Simulation summary

Pd₆AgAu [P4/mmm, #123] was studied in DFT (r2SCAN), where its Im ε_inter at ħω = 3 eV equals 9.6 and its Im ε_inter at ħω = 5 eV equals 4.8.
Bi3As [Pmm2] was studied in r2SCAN+rVV10, where its Im ε_inter at ħω = 0.5 eV equals 101, its Im ε_inter at ħω = 0.75 eV equals 84, its Im ε_inter at ħω = 1 eV equals 67, its Im ε_inter at ħω = 1.25 eV equals 49, its Im ε_inter at ħω = 1.5 eV equals 43 and its Im ε_inter at ħω = 2 eV equals 41.